HgSO4 (F-43m)
functional: DFT-PBE
cell volume: 618.6 Å³
number of formula units Z: 4

tetragonal Li2Cu2O(SO4)2 (#77)
functional: DFT-r2SCAN
cell volume (30 atoms): 350.4 Å³

calcite-type gallium orthoborate
functional: DFT-r2SCAN
cell volume (hexagonal axes): 258.4 Å³
number of atoms in the cell: 30
volume per atom: 8.615 Å³

NiAs-type MoN (P63/mmc)
functional: AM05
cell volume: 38.95 Å³
number of formula units Z: 2

monoclinic Nb16V15O76(SeO4) (#8)
functional: DFT-r2SCAN
cell volume (Z = 2): 3687 Å³
volume per atom: 16.46 Å³

hexagonal WO3 (tungstic oxide) (#184)
functional: DFT-HSE06
cell volume: 683.5 Å³
number of formula units Z: 12

monoclinic ordered Sn0.25Si0.75 (#10)
functional: DFT-PBEsol
cell volume (8 atoms): 186.2 Å³

rhombohedral RbTlCl2 (#166)
functional: r²SCAN+rVV10
cell volume (hexagonal axes): 403.6 Å³
number of formula units Z: 3

β-mercuric sulfide (#216)
functional: PBE+D4
cell volume (8 atoms): 208.0 Å³
volume per atom: 25.99 Å³

tetragonal KNaCdSnS4 (#82)
functional: revPBE0+SOC
cell volume (Z = 2): 455.0 Å³

monoclinic Y3ScGeBiSe2 (#6)
functional: HSE03
cell volume (8 atoms): 203.0 Å³

trigonal KMn3S6 (#164)
functional: r²SCAN+rVV10
cell volume: 188.2 Å³
number of atoms in the cell: 10
volume per atom: 18.82 Å³